Calculated properties

formula & space group & case & method & remark & result & experiment \\
\hline
chalcopyrite magnesium silicon nitride & - & temperature: 300 & Boltzmann equation in the hybrid HSE06 & - & HSE06-BTE ⟨κ$_l$⟩ at 300 K 63.10 W m⁻¹ K⁻¹; phonon thermal conductivity κ$_{ph}$ at 300 K in the direction of poorest heat conduction, calculated with HSE06 57.8 W m⁻¹ K⁻¹; κ$_L$,max/κ$_L$,min at 300 K (HSE06, BTE) 1.14; mean frequency-normalised phonon linewidth at 300 K from HSE06 Boltzmann transport 0.37 %; HSE06 BTE fraction of phonon thermal conductivity arising from intermode tunneling at 300 K 0.55 % & MgSiN2 (Pna21): thermal conductivity = 23 W/(m K) (ceramic, 300 K) \\
zinc-blende AlP & F-43m & temperature: 300 & Boltzmann equation in the hybrid HSE06+D3 & - & HSE06-BTE ⟨κ$_l$⟩ at 300 K 111.49 W m⁻¹ K⁻¹; smallest principal value of the HSE06 BTE lattice thermal conductivity tensor at 300 K 111.49 W m⁻¹ K⁻¹; κ$_L$,max/κ$_L$,min at 300 K (HSE06, BTE) 1.00; mean frequency-normalised phonon linewidth at 300 K from HSE06 Boltzmann transport 0.40 %; HSE06 BTE fraction of phonon thermal conductivity arising from intermode tunneling at 300 K 0.00 % & thermal conductivity = 90 W/(m K) (zincblende, 298 K) \\
cubic WBe$_3$N$_4$ & P-43m & temperature: 300, grain: 20 & Boltzmann equation in the hybrid HSE06 & - & HSE06-BTE ⟨κ$_l$⟩ at 300 K 57.46 W m⁻¹ K⁻¹; smallest principal value of the HSE06 BTE lattice thermal conductivity tensor at 300 K 57.46 W m⁻¹ K⁻¹; κ$_L$,max/κ$_L$,min at 300 K (HSE06, BTE) 1.00; mean frequency-normalised phonon linewidth at 300 K from HSE06 Boltzmann transport 0.40 %; HSE06 BTE fraction of phonon thermal conductivity arising from intermode tunneling at 300 K 1.00 %; isotropically averaged κ$_{ph}$ for 20 nm grains at 300 K at the HSE06 level 12.3 W m⁻¹ K⁻¹ & - \\
triclinic SnGe$_4$Si$_2$ & P-1 & temperature: 300 & Boltzmann equation in the hybrid HSE06 & - & HSE06-BTE ⟨κ$_l$⟩ at 300 K 26.40 W m⁻¹ K⁻¹; smallest principal value of the HSE06 BTE lattice thermal conductivity tensor at 300 K 25.66 W m⁻¹ K⁻¹; κ$_L$,max/κ$_L$,min at 300 K (HSE06, BTE) 1.06; HSE06 average phonon linewidth-to-frequency ratio at 300 K 0.4 %; HSE06 coherence fraction κ$_C$/(κ$_P$ + κ$_C$) at 300 K 1.00 % & - \\
orthorhombic Cr$_2$Mg$_3$O$_7$ & Cmc2$_1$ & temperature: 300 & Boltzmann equation in the hybrid HSE06 & without scattering by spins & HSE06-BTE ⟨κ$_l$⟩ at 300 K 4.50 W m⁻¹ K⁻¹; smallest principal value of the HSE06 BTE lattice thermal conductivity tensor at 300 K 3.87 W m⁻¹ K⁻¹; κ$_L$,max/κ$_L$,min at 300 K (HSE06, BTE) 1.26 & - \\